First-principles data

DFT-PBEsol run on LaRuCuB2 in I-4m2, No. 119 finished: lowest optical phonon at the zone centre (negative if imaginary) = 102.9 cm⁻¹, resistivity from phonons at 300 K (in the basal plane) = 31.57 μΩ cm, resistivity from phonons at 300 K (along c) = 17.64 μΩ cm, electron-phonon coupling constant λ = 0.404, electrons' mean free path at 300 K = 5.802 nm
DFT-HSE06 run on V4Pt in C2/m, No. 12 finished: lowest optical phonon at the zone centre (negative if imaginary) = 104.5 cm⁻¹
DFT-r2SCAN run on BaBeSbH in P3m1, No. 156, in the SrBeSbH lattice finished: lowest optical phonon at the zone centre (negative if imaginary) = 129.0 cm⁻¹, mean electronic relative permittivity = 9.360, long-wavelength refractive index (mean over directions) = 3.059, birefringence (extraordinary less ordinary index) = -0.268
PET-OMAD-S+D3(BJ) (machine-learned potential) run on BeZn2S2Se in I-4m2, No. 119 finished: lowest optical phonon at the zone centre (negative if imaginary) = 68.49 cm⁻¹
DFT-r2SCAN run on Ni2AuAg in Fm-3m finished: lowest optical phonon at the zone centre (negative if imaginary) = 134.2 cm⁻¹
DFT-PBEsol run on AgCuZnGeTe4 in I-4, No. 82 finished: lowest optical phonon at the zone centre (negative if imaginary) = 40.37 cm⁻¹
DFT-r2SCAN run on Sn2Ge3SiN8 in R3m, No. 160, under uniaxial strain of +1.5% in the [0001] direction finished: lowest optical phonon at the zone centre (negative if imaginary) = 117.4 cm⁻¹, mean lattice thermal conductivity at 300 K = 10.38 W/(m K), lattice thermal conductivity across the c axis at 300 K = 11.14 W/(m K), mean lattice thermal conductivity at 300 K with a single isotope of each element = 10.57 W/(m K)
DFT-PBEsol run on CsRb2KS2 in P-4m2, No. 115, under uniaxial strain of +1.2% in the [100] direction finished: lowest optical phonon at the zone centre (negative if imaginary) = 45.70 cm⁻¹, mean electronic relative permittivity = 3.348, long-wavelength refractive index (mean over directions) = 1.830